Simulation summary

Task: estimate the r2SCAN result for Ho3YBe4Si4 (P-3m1).
Answer: cell volume V (12 atoms) 207.0 Å³

Q: What does r2SCAN give for A15 Ta3Au (Pm-3n)?
A: The conventional cell volume (Z = 2) is 141.4 Å³ and the volume per atom is 17.68 Å³.

Q: What does r2SCAN give for Gd2CaB10O19 (C2, monoclinic)?
A: The unit cell volume is 632.3 Å³, the number of formula units Z is 2 and the volume per atom is 9.880 Å³.

Task: estimate the PBEsol result for RbFrS4 (C2/m, monoclinic).
Answer: unit cell volume (Z = 2) 352.4 Å³

Q: What does HSE06+D3(BJ) give for VHf2S2Se4 (P-3m1, trigonal)?
A: The conventional cell volume (Z = 1) is 192.7 Å³.

Q: What does PBE give for Co4GeSi3 (R3, rhombohedral)?
A: The cell volume V (hexagonal axes, 24 atoms) is 270.2 Å³.

Q: What does PBEsol give for VTiC2 (P4/mmm, tetragonal)?
A: The unit cell volume (Z = 1) is 37.08 Å³.

Q: What does r2SCAN give for AlCd2Lu (Fm-3m, cubic)?
A: The unit cell volume is 335.4 Å³ and the number of atoms in the cell is 16.

Task: estimate the PBEsol result for Al3Y4N7 (R3m, rhombohedral).
Answer: volume of the unit cell (hexagonal axes) 493.2 Å³ and number of formula units Z 3

Q: What does vdW-DF2 give for Pd (Cmcm, orthorhombic)?
A: The unit cell volume is 71.56 Å³ and the number of atoms in the cell is 4.

Task: estimate the r2SCAN result for Pt2Ni5Fe2 (C2/m, monoclinic).
Answer: conventional cell volume 218.3 Å³ and number of atoms in the cell 18

Task: estimate the PBEsol result for Al3Ag8 (C2/m, monoclinic).
Answer: unit-cell volume (22 atoms) 355.5 Å³

Q: What does r2SCAN give for RhPtMo2 (I4/mmm, tetragonal)?
A: The volume of the conventional unit cell (Z = 2) is 118.4 Å³ and the volume per atom is 14.80 Å³.

Q: What does r²SCAN+D3(BJ) give for Xe (Fmmm, orthorhombic)?
A: The unit cell volume (8 atoms) is 544.5 Å³ and the volume per atom is 68.06 Å³.

Q: What does r2SCAN give for BaAgF4 (Cmc21, orthorhombic)?
A: The conventional cell volume (Z = 4) is 404.2 Å³.

Q: What does r2SCAN give for AlS (C2/m, monoclinic)?
A: The volume of the unit cell is 556.8 Å³ and the number of formula units Z is 12.

Q: What does PBEsol+D3(BJ) give for ZnBeMgSe3 (P3m1, trigonal)?
A: The volume of the conventional unit cell (Z = 1) is 126.2 Å³ and the volume per atom is 21.04 Å³.

Task: estimate the r²SCAN+U+rVV10 result for CrAuI4 (C2/c, monoclinic).
Answer: unit-cell volume 951.6 Å³ and number of atoms in the cell 24

Task: estimate the vdW-DF2 result for BiIn3Sb2S6 (Cm, monoclinic).
Answer: unit cell volume (24 atoms) 722.4 Å³

Task: estimate the HSE06+D3(BJ) result for YGaTe3 (Cmc21).
Answer: unit cell volume 639.7 Å³, number of formula units Z 4 and volume per atom 31.99 Å³

Q: What does r2SCAN give for Sc4KGeAs2Te2 (R-3m, rhombohedral)?
A: The unit cell volume (hexagonal axes) is 743.4 Å³ and the number of formula units Z is 3.

Task: estimate the HSE06 result for Na5PO4Te (P4/nmm, tetragonal).
Answer: unit cell volume (22 atoms) 418.8 Å³ and volume per atom 19.04 Å³

Task: estimate the r²SCAN+D3(BJ) result for InYS3 (Cm, monoclinic).
Answer: unit cell volume (Z = 2) 253.2 Å³ and volume per atom 25.32 Å³

Q: What does r2SCAN give for RuAgF6 (R-3, rhombohedral)?
A: The unit cell volume (hexagonal axes, 24 atoms) is 351.8 Å³.